clinopyroxene CaFeSi2O6 by r²SCAN + SOC → orbital moment of Fe with magnetisation in the [1 0 −0.11] direction 0.060 μB, m_orb(Fe) for M ∥ b 0.055 μB
tetragonal intermetallic CoNi12Ga3 (P4/mmm) by r²SCAN + SOC → cobalt orbital moment m_orb for S ∥ c 0.072 μB, orbital moment of Co for a-axis magnetisation 0.075 μB
tetragonal intermetallic Cr2Co9Ni (P4/mmm) by r²SCAN + SOC → nickel orbital moment m_orb for S ∥ c 0.041 μB, orbital moment of Ni for a-axis magnetisation 0.042 μB
tetragonal intermetallic FeIrPd (P4/nmm) by r²SCAN + SOC → iron orbital moment m_orb for S ∥ c 0.070 μB, palladium orbital moment m_orb for S ∥ c -0.002 μB
orthorhombic intermetallic Pd14AgAu (Amm2) by r²SCAN + SOC → m_orb(Au) for M ∥ b 0.034 μB, gold orbital moment m_orb for S ∥ c 0.023 μB
Zr2MnPd (P4/mmm) by r²SCAN + SOC → palladium orbital moment m_orb for S ∥ c 0.004 μB, orbital moment of Pd for a-axis magnetisation 0.009 μB
hexagonal intermetallic NbMnIr6 (P-6m2) by r²SCAN + SOC → m_orb(Mn) for M ∥ [120] 0.074 μB, orbital moment of Mn for a-axis magnetisation 0.071 μB
cubic iron aluminum silicide Fe2AlSi (Fm-3m) by r²SCAN + SOC → orbital moment of Fe for a-axis magnetisation 0.013 μB